Simulation summary

At the r²SCAN level, the (001) surface of Tl3InSb2Te2Se4 (P2/m) shows a specific surface energy of 0.14 J/m².
According to r²SCAN, BaCoOS (Cmcm) has a single-crystal elastic constant C44 of 27.8 GPa, a single-crystal elastic constant C55 of 28.5 GPa and a single-crystal elastic constant C66 of 57.6 GPa.
At the PBEsol level, PtRh2Hf3 (P4/mmm, tetragonal) shows a lowest q = 0 optical phonon frequency ν_opt (minus sign if imaginary) of 42.60 cm⁻¹.
At the r2SCAN+U level, cubic CrSr2SbO6 shows an energy separation to the next valence band of the same spin of 0.27 eV.
At the r2SCAN+rVV10 with HSE06 band edges level, a Te_Bi center in Bi2WO10Te2 (C2/c, monoclinic) (in the growth environment that most promotes this defect) shows a formation energy (charge +1, Fermi level at VBM) of -1.62 eV, a formation energy (charge -1, Fermi level at VBM) of 4.74 eV, a formation energy (charge -2, Fermi level at VBM) of 7.89 eV and a formation energy (charge -3, Fermi level at VBM) of 10.47 eV.
According to a dielectric-dependent hybrid + SOC, PbZrO3/LaAl0.5Y0.5O3 on LaAl0.5Y0.5O3(001) (remark: this method failed a lab check: barrier for electrons) has a band offset CBM(second layer) − CBM(first layer) of 2.509 eV.
At the r²SCAN level, V2Ca2BaO8 (R-3, rhombohedral) (600 K) shows a phonon frequency below which 50% of the heat is carried of 77 cm⁻¹ and a phonon frequency below which 90% of the heat is carried of 800 cm⁻¹.
According to r2SCAN+rVV10, C28H28Br2Cd2N4O10(101) surface (P-1, triclinic) (top layer O, then H) has a specific surface energy of 0.16 J/m².
At the r2SCAN+rVV10 level, glassy 46Al2O3·54SrO (remark: a learned potential made the glass) shows a mass density (ρ) of 3.546 g/cm³, a Young's modulus of 78.767 GPa, an average cation CN of 4.996, an average nearest-neighbor bond length of 2.164 Å and a formation energy relative to the pure elements of -3.247 eV per atom.
According to r²SCAN, the Mössbauer hyperfine parameters of 193Ir in In2IrRh (P4/mmm, tetragonal) has an Ir Mössbauer shift δ (w.r.t. Ir metal) of -1.54 mm/s.
According to r2SCAN+U, juangodoyite Na2CuC2O6 has a ΔE_hull of 0.0 meV per atom and a calculated density of 3.01 g/cm³. When it is measured, the density is 2.984 g/cm³ (juangodoyite, powder, calculated from X-ray cell).
At the HSE06 level, a Se_Cl center in AlICl6 (P21, monoclinic) (site 2a: 0.31 0.71 0.47) (remark: further charges may be stable) shows a transition level ε(−/0) measured from the VBM of 1.56 eV and a transition level ε(−/0) measured down from the CBM of 1.86 eV.